First-principles data

At the DFT-PBE level, tetragonal ruthenium diselenide [P4_2/mnm] shows an electronic density of states near the Fermi level (within about 0.2 eV) of 0.495 states/eV per atom.
At the rev-vdW-DF2 level, a sheet of FeBr2 (two layers, parallel, Br over Br) shows an electronic density of states near the Fermi level (within about 0.2 eV) of 0.936 states/eV per atom, a spin polarisation near the Fermi level of -100 %, a maximum site-projected spin moment of 3.451 μB and a bilayer E_bind per unit area of 0.163 J/m2.
At the AM05 level, hexagonal close-packed yttrium ((0001)-plane biaxial strain: +0.5%) shows an electronic density of states near the Fermi level (within about 0.2 eV) of 1.926 states/eV per atom, a ⟨v_F⟩ of 2.652 10⁵ m/s, a strain energy of 0.404 meV atom⁻¹ and a mean biaxial stress (tension positive) of 0.449 GPa.
According to DFT-PBE, anti-NiAs-type niobium nitride ((0001)-plane biaxial strain: +2%) has a lowest zone-centre optic mode frequency (negative when imaginary) of 148.3 cm⁻¹.
According to DFT (r2SCAN), orthorhombic CeYB8 [Cmmm] has a ΔE_f of -0.7 eV atom⁻¹.
According to DFT (r2SCAN), tetragonal SrAuSi3 [I4mm] has a density of 6.32 g/cm^3 and an electronic density of states at the Fermi level N(E_F) of 0.23 per eV per atom.
At the hybrid DFT (HSE06) level, tetragonal Rb2(N3)Br [I4/mmm] shows a theoretical bandgap of 5.6 eV.
At the DFT (r2SCAN) level, LiRaCl3 [I4/mcm] shows a static dielectric constant of 13.
According to DFT (r2SCAN), Zr2RuB [P63/mmc] has a C33 of 272.6 GPa, a C44 of 70.23 GPa, a ν_VRH of 0.370, a longitudinal wave velocity of the polycrystalline aggregate of 5.327 km/s, a transverse elastic wave velocity in the polycrystal of 2.417 km/s and a Debye characteristic temperature from elastic data of 318.9 K.
According to DFT (r2SCAN), rhombohedral Y3Pt4 [R-3] has a theoretical bandgap of 0.0 eV.
At the r2SCAN+rVV10 level, HfZrSe [P4/nmm] (remark: the magnetic order is undecided) shows a largest atomic magnetic moment of 0.21 μB, a magnetization of 0.00 T, an absolute value of the spin polarization at E_F of 0.0 % and an energy gain of the FM state over the most stable alternative spin configuration of -0.6 meV per magnetic atom.
According to DFT-PBEsol, tetragonal MgZrGa2 [P4/mmm] has a net spin moment of 0.0 μB per atom.